Calculated properties

DFT (PBEsol) run on monoclinic Mo₂NbZr₃N₆ (No. 8) finished: volume of the unit cell = 268.7 Å³, number of formula units Z = 2
r2SCAN meta-GGA run on orthorhombic RuAlO₄ (No. 65) finished: unit cell volume (12 atoms) = 117.2 Å³
LAK run on SrPdRhGe2 (I-4m2) finished: conventional cell volume (Z = 2) = 203.2 Å³, volume per atom = 20.32 Å³
r²SCAN+U run on orthorhombic VFe₃O₆ (No. 33) finished: conventional cell volume = 426.8 Å³, number of formula units Z = 4
DFT (PBEsol) run on hexagonal AlRh₃ (No. 187) finished: conventional cell volume (4 atoms) = 54.33 Å³
r²SCAN+rVV10 run on GdIn3 (Pm-3m) finished: unit cell volume = 97.44 Å³, number of formula units Z = 1
DFT (PBEsol) run on tetragonal CoFeTiSi (No. 93) finished: unit cell volume = 182.2 Å³, number of atoms in the cell = 16, volume per atom = 11.39 Å³
DFT (PBEsol) run on orthorhombic MnVB₂ (No. 38) finished: unit cell volume (8 atoms) = 67.53 Å³